DFT results

compound & symmetry & functional & result \\
\hline
HfNb2B4 & Immm & r²SCAN & unit cell volume (Z = 2) 150.5 Å³ \\
stibnite Sb2S3 & Pnma & GGA-PBE & unit cell volume 532.6 Å³; number of formula units Z 4 \\
Rb₂UI₅Cl & I4mm, No. 107 & r2SCAN+U & unit cell volume 818.3 Å³; number of formula units Z 2 \\
TlCuSe$_2$ & #122 & revPBE+D3 & unit cell volume (16 atoms) 404.2 Å³ \\
β-Gd$_2$B$_4$O$_9$ & - & r²SCAN & unit cell volume (Z = 2) 283.8 Å³ \\
Ag$_4$Cu & #123 & EAM (force field) & unit cell volume 160.4 Å³; number of atoms in the cell 10 \\
ordered Sr$_{0.5}$Ca$_{0.5}$Zr$_{0.5}$Ti$_{0.5}$O$_3$ & #216 & rigid-ion Morse (force field) & unit cell volume 515.9 Å³; number of atoms in the cell 40 \\
HgCd$_3$Te$_4$ & #8 & GGA-PBEsol & unit cell volume 549.0 Å³; number of formula units Z 2 \\